Simulation summary

Within r2SCAN+U, trigonal manganese aluminum iridium oxide MnAlIrO6 (P-31c, No. 163) is found to have a phonon entropy S_ph(50 K) of 4.5 J/(mol K), a phonon entropy S_ph(100 K) of 21.6 J/(mol K), a phonon entropy S_ph(200 K) of 75.6 J/(mol K), a phonon entropy S_ph(298 K) of 131.4 J/(mol K), a phonon entropy S_ph(600 K) of 261.0 J/(mol K) and a phonon entropy S_ph(1000 K) of 369.0 J/(mol K).
tetragonal barium beryllium nitride BaBe2N2 (I4/mcm, No. 140) was studied in r2SCAN meta-GGA, where its phonon entropy S_ph(50 K) equals 7.5 J/(mol K), its phonon entropy S_ph(100 K) equals 25.0 J/(mol K), its phonon entropy S_ph(200 K) equals 57.0 J/(mol K), its phonon entropy S_ph(298 K) equals 84.5 J/(mol K), its phonon entropy S_ph(600 K) equals 151.5 J/(mol K) and its phonon entropy S_ph(1000 K) equals 209.5 J/(mol K).
Within r2SCAN+rVV10, BaS3 (P-421m) is found to have a phonon entropy S_ph(50 K) of 16.4 J/(mol K), a phonon entropy S_ph(100 K) of 48.0 J/(mol K), a phonon entropy S_ph(200 K) of 98.0 J/(mol K), a phonon entropy S_ph(298 K) of 132.8 J/(mol K), a phonon entropy S_ph(600 K) of 198.8 J/(mol K) and a phonon entropy S_ph(1000 K) of 248.8 J/(mol K).
orthorhombic iron(III) molybdate (Fe2Mo3O12) (Pbcn, No. 60) was studied in r2SCAN+U, where its phonon entropy S_ph(50 K) equals 36 J/(mol K), its phonon entropy S_ph(100 K) equals 107 J/(mol K), its phonon entropy S_ph(200 K) equals 252 J/(mol K), its phonon entropy S_ph(298 K) equals 366 J/(mol K), its phonon entropy S_ph(600 K) equals 612 J/(mol K) and its phonon entropy S_ph(1000 K) equals 816 J/(mol K).
tetragonal silver indium tin telluride AgInSnTe4 (I-4, No. 82) was studied in r2SCAN+rVV10, where its phonon entropy S_ph(50 K) equals 72.1 J/(mol K), its phonon entropy S_ph(100 K) equals 154.7 J/(mol K), its phonon entropy S_ph(200 K) equals 262.5 J/(mol K), its phonon entropy S_ph(298 K) equals 329.0 J/(mol K), its phonon entropy S_ph(600 K) equals 449.4 J/(mol K) and its phonon entropy S_ph(1000 K) equals 538.3 J/(mol K).
Within r2SCAN+rVV10, PaS2I (Pmmn) is found to have a phonon entropy S_ph(50 K) of 23.6 J/(mol K), a phonon entropy S_ph(100 K) of 56.8 J/(mol K), a phonon entropy S_ph(200 K) of 109.2 J/(mol K), a phonon entropy S_ph(298 K) of 145.2 J/(mol K), a phonon entropy S_ph(600 K) of 212.4 J/(mol K) and a phonon entropy S_ph(1000 K) of 262.8 J/(mol K).
Within r2SCAN+U, orthorhombic FNiO2 (C222_1, No. 20) is found to have a phonon entropy S_ph(50 K) of 4.4 J/(mol K), a phonon entropy S_ph(100 K) of 18.8 J/(mol K), a phonon entropy S_ph(200 K) of 50.8 J/(mol K), a phonon entropy S_ph(298 K) of 78.4 J/(mol K), a phonon entropy S_ph(600 K) of 137.6 J/(mol K) and a phonon entropy S_ph(1000 K) of 186.0 J/(mol K).
In the lab, Cu2SnTe3 (phase not stated) shows a standard entropy of 278 J/(mol K) (298 K, EMF). Within r2SCAN+rVV10, orthorhombic copper tin telluride Cu2SnTe3 (Imm2, No. 44) is found to have a phonon entropy S_ph(50 K) of 45.0 J/(mol K), a phonon entropy S_ph(100 K) of 109.2 J/(mol K), a phonon entropy S_ph(200 K) of 198.6 J/(mol K), a phonon entropy S_ph(298 K) of 255.0 J/(mol K), a phonon entropy S_ph(600 K) of 358.2 J/(mol K) and a phonon entropy S_ph(1000 K) of 433.8 J/(mol K).
Within r2SCAN meta-GGA, monoclinic yttrium bismuth oxide YBiO3 (C2/c, No. 15) is found to have a phonon entropy S_ph(50 K) of 15.5 J/(mol K), a phonon entropy S_ph(100 K) of 42.0 J/(mol K), a phonon entropy S_ph(200 K) of 90.0 J/(mol K), a phonon entropy S_ph(298 K) of 128.0 J/(mol K), a phonon entropy S_ph(600 K) of 206.5 J/(mol K) and a phonon entropy S_ph(1000 K) of 268.5 J/(mol K).
cubic lithium gallium nitride (Li3GaN2) (Ia-3, No. 206) was studied in r2SCAN meta-GGA, where its phonon entropy S_ph(50 K) equals 1.8 J/(mol K), its phonon entropy S_ph(100 K) equals 11.4 J/(mol K), its phonon entropy S_ph(200 K) equals 45.6 J/(mol K), its phonon entropy S_ph(298 K) equals 81.6 J/(mol K), its phonon entropy S_ph(600 K) equals 168.0 J/(mol K) and its phonon entropy S_ph(1000 K) equals 240.0 J/(mol K).
α-zirconium monosilicide (ZrSi) (Pnma, No. 62) was studied in r2SCAN meta-GGA, where its phonon entropy S_ph(50 K) equals 1.8 J/(mol K), its phonon entropy S_ph(100 K) equals 10.4 J/(mol K), its phonon entropy S_ph(200 K) equals 31.0 J/(mol K), its phonon entropy S_ph(298 K) equals 47.2 J/(mol K), its phonon entropy S_ph(600 K) equals 79.6 J/(mol K) and its phonon entropy S_ph(1000 K) equals 104.6 J/(mol K).
monoclinic C16H10ClN3O2Zn (P2_1/m, No. 11) was studied in r2SCAN+rVV10, where its phonon entropy S_ph(50 K) equals 43 J/(mol K), its phonon entropy S_ph(100 K) equals 116 J/(mol K), its phonon entropy S_ph(200 K) equals 244 J/(mol K), its phonon entropy S_ph(298 K) equals 353 J/(mol K), its phonon entropy S_ph(600 K) equals 650 J/(mol K) and its phonon entropy S_ph(1000 K) equals 957 J/(mol K).
rhombohedral manganese chromium vanadium selenide Mn2CrVSe6 (R3, No. 146) was studied in r2SCAN meta-GGA, where its phonon entropy S_ph(50 K) equals 34 J/(mol K), its phonon entropy S_ph(100 K) equals 117 J/(mol K), its phonon entropy S_ph(200 K) equals 255 J/(mol K), its phonon entropy S_ph(298 K) equals 346 J/(mol K), its phonon entropy S_ph(600 K) equals 516 J/(mol K) and its phonon entropy S_ph(1000 K) equals 642 J/(mol K).
monoclinic chromium(II) orthophosphate (Cr3(PO4)2) (P2_1/c, No. 14) was studied in r2SCAN+U, where its phonon entropy S_ph(50 K) equals 12 J/(mol K), its phonon entropy S_ph(100 K) equals 49 J/(mol K), its phonon entropy S_ph(200 K) equals 136 J/(mol K), its phonon entropy S_ph(298 K) equals 213 J/(mol K), its phonon entropy S_ph(600 K) equals 391 J/(mol K) and its phonon entropy S_ph(1000 K) equals 542 J/(mol K).
Within r2SCAN meta-GGA, monoclinic Cu2GeS3TeZn (Cm, No. 8) is found to have a phonon entropy S_ph(50 K) of 32.8 J/(mol K), a phonon entropy S_ph(100 K) of 92.8 J/(mol K), a phonon entropy S_ph(200 K) of 192.8 J/(mol K), a phonon entropy S_ph(298 K) of 263.2 J/(mol K), a phonon entropy S_ph(600 K) of 396.8 J/(mol K) and a phonon entropy S_ph(1000 K) of 497.6 J/(mol K).
Measurements on V5Si3 (I4/mcm) find a standard entropy of 208.78 J/(mol K) (298 K). Within r2SCAN meta-GGA, tetragonal pentavanadium trisilicide (V5Si3) is found to have a phonon entropy S_ph(50 K) of 4.0 J/(mol K), a phonon entropy S_ph(100 K) of 30.4 J/(mol K), a phonon entropy S_ph(200 K) of 104.0 J/(mol K), a phonon entropy S_ph(298 K) of 166.4 J/(mol K), a phonon entropy S_ph(600 K) of 293.6 J/(mol K) and a phonon entropy S_ph(1000 K) of 392.8 J/(mol K).
Within r2SCAN+U, rhombohedral Co3F6O6Sb4 (R3, No. 146) is found to have a phonon entropy S_ph(50 K) of 49 J/(mol K), a phonon entropy S_ph(100 K) of 154 J/(mol K), a phonon entropy S_ph(200 K) of 346 J/(mol K), a phonon entropy S_ph(298 K) of 494 J/(mol K), a phonon entropy S_ph(600 K) of 794 J/(mol K) and a phonon entropy S_ph(1000 K) of 1028 J/(mol K).
Within r2SCAN+rVV10, Cu2CdGeTe4 (I-42m) is found to have a phonon entropy S_ph(50 K) of 60.0 J/(mol K), a phonon entropy S_ph(100 K) of 143.2 J/(mol K), a phonon entropy S_ph(200 K) of 261.6 J/(mol K), a phonon entropy S_ph(298 K) of 336.8 J/(mol K), a phonon entropy S_ph(600 K) of 473.6 J/(mol K) and a phonon entropy S_ph(1000 K) of 575.2 J/(mol K).
BaLaCuTe2Se (Cmcm) was studied in r2SCAN+rVV10, where its phonon entropy S_ph(50 K) equals 48.6 J/(mol K), its phonon entropy S_ph(100 K) equals 120.6 J/(mol K), its phonon entropy S_ph(200 K) equals 214.2 J/(mol K), its phonon entropy S_ph(298 K) equals 271.8 J/(mol K), its phonon entropy S_ph(600 K) equals 375.0 J/(mol K) and its phonon entropy S_ph(1000 K) equals 451.2 J/(mol K).
Within r2SCAN+rVV10, tetragonal copper molybdenum selenide Cu2MoSe4 (I-42m, No. 121) is found to have a phonon entropy S_ph(50 K) of 35.7 J/(mol K), a phonon entropy S_ph(100 K) of 93.1 J/(mol K), a phonon entropy S_ph(200 K) of 185.5 J/(mol K), a phonon entropy S_ph(298 K) of 248.5 J/(mol K), a phonon entropy S_ph(600 K) of 366.1 J/(mol K) and a phonon entropy S_ph(1000 K) of 454.3 J/(mol K).
Within r2SCAN meta-GGA, orthorhombic calcium iridium nitride Ca3IrN3 (Cmcm, No. 63) is found to have a phonon entropy S_ph(50 K) of 9.8 J/(mol K), a phonon entropy S_ph(100 K) of 41.3 J/(mol K), a phonon entropy S_ph(200 K) of 107.8 J/(mol K), a phonon entropy S_ph(298 K) of 161.0 J/(mol K), a phonon entropy S_ph(600 K) of 270.2 J/(mol K) and a phonon entropy S_ph(1000 K) of 356.3 J/(mol K).
Sr2ZnBiSb (Cmc21) was studied in r2SCAN+rVV10, where its phonon entropy S_ph(50 K) equals 42.0 J/(mol K), its phonon entropy S_ph(100 K) equals 102.5 J/(mol K), its phonon entropy S_ph(200 K) equals 180.5 J/(mol K), its phonon entropy S_ph(298 K) equals 228.5 J/(mol K), its phonon entropy S_ph(600 K) equals 314.5 J/(mol K) and its phonon entropy S_ph(1000 K) equals 378.0 J/(mol K).
monoclinic gold indium sulfide AuInS (P2_1/c, No. 14) was studied in r2SCAN meta-GGA, where its phonon entropy S_ph(50 K) equals 20.1 J/(mol K), its phonon entropy S_ph(100 K) equals 47.1 J/(mol K), its phonon entropy S_ph(200 K) equals 87.6 J/(mol K), its phonon entropy S_ph(298 K) equals 114.9 J/(mol K), its phonon entropy S_ph(600 K) equals 165.6 J/(mol K) and its phonon entropy S_ph(1000 K) equals 203.4 J/(mol K).
Within r2SCAN+rVV10, alpha-titanium nitride bromide (TiNBr) is found to have a phonon entropy S_ph(50 K) of 8.1 J/(mol K), a phonon entropy S_ph(100 K) of 23.4 J/(mol K), a phonon entropy S_ph(200 K) of 51.3 J/(mol K), a phonon entropy S_ph(298 K) of 73.5 J/(mol K), a phonon entropy S_ph(600 K) of 119.7 J/(mol K) and a phonon entropy S_ph(1000 K) of 156.3 J/(mol K).